At the DFT (PBEsol) level, Fe<sub>4</sub>Ga<sub>4</sub>SiGe [No. 12] (remark: not the ground state) shows a unit cell volume (20 atoms) of 267.6 Å³. According to PET-OMat-S (machine-learned potential), the La-Pt-Ni-Al compound LaPtNiAl [No. 160] has a unit cell volume (hexagonal axes) of 240.7 Å³ and a number of atoms in the cell of 12. At the DFT (PBE) level, B2 SrO shows a unit cell volume (Z = 1) of 30.78 Å³ and a volume per atom of 15.39 Å³. At the DFT (LDA) level, orthorhombic TlLi2AsSe2S2 [Fmm2, no. 42] shows a unit cell volume of 691.6 Å³ and a number of atoms in the cell of 32. At the DFT (r2SCAN) level, PtCu2Zn [I-4m2] shows a unit cell volume (8 atoms) of 103.4 Å³. At the r2SCAN+rVV10 level, calcium zinc selenide (Ca<sub>4</sub>ZnSe<sub>5</sub>) [No. 160] shows a unit cell volume (hexagonal axes, Z = 3) of 963.9 Å³. At the DFT (PBEsol) level, NiAs-type PtBi [No. 194] shows a unit cell volume (Z = 2) of 90.45 Å³ and a volume per atom of 22.61 Å³. At the DFT (r2SCAN) level, lithium calcium aluminum nitride (LiCaAl<sub>3</sub>N<sub>4</sub>) [No. 88] shows a unit cell volume (Z = 16) of 1593 Å³.